Computed values

At the rev-vdW-DF2 level, TiSeS (P3m1) shows an interlayer sliding barrier of 0.90 meV Å⁻² and an interlayer sliding barrier (at the harder gap if there are two) of 1.35 meV Å⁻².
According to r2SCAN+rVV10, PoTeSe (R3m) has a calculated energy band gap of 0.8 eV.
At the DFT (r2SCAN) level, the Pd-Al compound Pd<sub>9</sub>Al<sub>16</sub> (Fm-3m) shows a ratio of the second-largest to the largest principal plasma energy of 1.
According to DFT (LDA), the Y-Pd-Ga compound YPdGa (Pnma) has an average volume per atom of 18 Å3/atom.
According to r2SCAN+rVV10, the half-Heusler RhTiSb (110) surface (F-43m) has an E<sub>vac</sub> − E<sub>VBM</sub> of 4.4 eV.
At the hybrid DFT (HSE06) level, C<sub>2</sub>N<sub>2</sub>S (Cmcm) shows a calculated energy band gap of 5.1 eV.
At the PET-OMAD-S (machine-learned potential) level, HfGeN2 (P-6m2) shows a softest optical mode frequency at q = 0 (negative if unstable) of -132.5 cm-1.
At the DFT (PBE) level, Ba<sub>2</sub>MgBr<sub>6</sub> (barium magnesium bromide) (Fm-3m) shows a D<sub>calc</sub> of 4.59 g/cm3, an energy above the lowest-energy combination of other phases of 121 meV per atom and an atomization energy per atom of 3.40 eV per atom.
According to r2SCAN+rVV10, RbNaTe (rubidium sodium telluride) (P-62m) has a total magnetic moment per atom of 0.0 μ_B/atom.
At the Boltzmann equation in r2SCAN level, WLi<sub>3</sub>O<sub>3</sub>N (Pmn2<sub>1</sub>) shows a fraction of the phonon thermal conductivity carried by interband tunneling at 300 K (r2SCAN BTE) of 3 %, an average lattice thermal conductivity at 300 K (r2SCAN) of 12.7 W/(m K), a r2SCAN Boltzmann-transport lattice thermal conductivity anisotropy (highest/lowest direction) at 300 K of 1.63, a 300 K lattice thermal conductivity (LTC) in the lowest-κ direction from r2SCAN Boltzmann transport calculations of 9.98 W/(m K) and an average frequency-normalised phonon linewidth at 300 K (Boltzmann transport, r2SCAN) of 1.5 %.
According to HISS, stannite CuZn2GaSe4 (I-42m) has a calculated HISS band gap of 2.33 eV and an offset of the lowest direct gap above the band gap calculated with HISS of 0.00 eV.
According to DFT (PBEsol), Ni2AgIn (Fm-3m) (remark: without LO-TO splitting) has a highest phonon wavenumber at q = 0 (without LO–TO splitting) of 216 cm-1.
At the r2SCAN+U level, Ni<sub>3</sub>MnO<sub>4</sub> (nickel manganese oxide) (R-3m) shows an average volume per atom of 10 Å3/atom.
At the DFT (PBE) level, K<sub>2</sub>Li<sub>3</sub>InS<sub>4</sub> (potassium lithium indium sulfide) (P4<sub>2</sub>/mcm) shows an average volume per atom of 23 Å3/atom.
At the DFT (r2SCAN) level, NaCa<sub>2</sub>GdTe<sub>4</sub> (sodium calcium gadolinium telluride) (I4/mmm) shows a max. atomic moment of 7.03 Bohr magnetons, a μ<sub>0M</sub> of 0.00 T and an E(lowest non-FM order) − E(FM) of -5 meV per magnetic atom.
According to DFT (r2SCAN), Mn<sub>3</sub>KAsTe<sub>2</sub> (Immm) has a calculated min. direct gap of 1.73 eV.
According to DFT (LDA), SnSi (F-43m) has an enthalpy of mixing ΔH<sub>mix</sub> with respect to pure Fd-3m tin and Fd-3m silicon of 135.5 meV per atom.
According to hybrid DFT (HSE06), SrRb<sub>2</sub>P<sub>4</sub>O<sub>12</sub> (I-4) has a calculated min. direct gap of 7.63 eV.
According to DFT (r2SCAN), Mg2VN3 (Cmc21) has a maximum sound velocity over all directions of 8.79 km/s.
At the DFT (PBE) level, iron sesquioxide (Fe<sub>2</sub>O<sub>3</sub>) (P3<sub>1</sub>21) shows a max. atomic moment of 3.14 Bohr magnetons, a μ<sub>0M</sub> of 0.00 T and an E(lowest non-FM order) − E(FM) of -649 meV per magnetic atom. Experiment gives Fe2O3 (maghemite (γ)) a saturation magnetisation of 0.5 T. Experiment gives Fe2O3 (α, corundum, R-3c) an ordered moment of 5 μB (for Fe, approximate, neutron diffraction).
According to BLYP, the (100) surface plane of Mn-Fe compound MnFe<sub>6</sub> (C2/m) (4.4 Å thick) has a total magnetic moment per atom of 2.4 μ_B/atom.
According to DFT (LDA), α-aluminium hydride (under 4.5 GPa pressure) has a polycrystalline shear modulus in the Voigt-Reuss-Hill approximation of 59.34 GPa, a Hill-averaged Young's modulus of 135.5 GPa, a single-crystal elastic constant C11 of 130.0 GPa, a single-crystal elastic constant C12 of 9.53 GPa and a single-crystal elastic constant C13 of 34.98 GPa.
According to DFT (r2SCAN), LiGeBO4 (I-4) has a high-frequency dielectric constant ε<sub>∞</sub> of 2.88.
At the r2SCAN+rVV10 level, RuPo2 (P21/m) shows a total magnetic moment per atom of 0.0 μ_B/atom.